First-principles data

r2SCAN meta-GGA predicts that Rh2PdZn3 (Cmmm) has a ħω_p (intraband, unscreened) of 5.76 eV, a smallest eigenvalue of the unscreened plasma frequency tensor of 5.52 eV, a lowest plasmon energy of 18.59 eV, a −ε′/ε″ (633 nm) of 0.12, a solar absorptance of an opaque sample of 39 % and a VLT (10 nm film) of 27 %.

r2SCAN meta-GGA gives Au1 Ba2 N1 Ni1 (P4/mmm, No. 123) a ħω_p (intraband, unscreened) of 3.66 eV, a smallest eigenvalue of the unscreened plasma frequency tensor of 3.20 eV, a lowest plasmon energy of 2.74 eV, a spectral width of the transmission window above the plasmon of 0.00 eV, a −ε′/ε″ (633 nm) of 0.27 and a solar absorptance of an opaque sample of 52 %.

r2SCAN meta-GGA gives Co1 Fe1 Hf1 Sc1 (F-43m, No. 216) a ħω_p (intraband, unscreened) of 3.65 eV, a lowest plasmon energy of 15.29 eV, a solar absorptance of an opaque sample of 46 %, a VLT (10 nm film) of 26 % and an avg. Im ε_inter for λ from 800 to 2500 nm of 29.

r2SCAN meta-GGA gives CaCoPN (P4/nmm) a ħω_p (intraband, unscreened) of 2.83 eV, a smallest eigenvalue of the unscreened plasma frequency tensor of 2.39 eV, a lowest plasmon energy of 17.55 eV, a solar absorptance of an opaque sample of 68 %, a VLT (10 nm film) of 53 % and a width of the hyperbolic frequency range of 0.00 eV.